AlBN2 [I-42d], temperature: 300, grain: 20 by Boltzmann equation in r2SCAN → lattice thermal conductivity (κ$_{xx}$ + κ$_{yy}$ + κ$_{zz}$)/3 at 300 K (r2SCAN, BTE) 113.20 W m⁻¹ K⁻¹, lowest principal lattice thermal conductivity at 300 K from the phonon Boltzmann equation with r2SCAN force constants 99.38 W m⁻¹ K⁻¹, max-to-min anisotropy ratio of the phonon thermal conductivity at 300 K from r²SCAN BTE calculations 1.21, mean relative spectral width of the phonon modes at 300 K from Boltzmann transport theory at the r²SCAN level 0.20 %, wave-like tunneling fraction of the lattice thermal conductivity at 300 K from the Boltzmann transport equation with r2SCAN 0.00 %, r²SCAN κ$_{l}$,avg at T = 300 K and grain size d = 20 nm 20.2 W m⁻¹ K⁻¹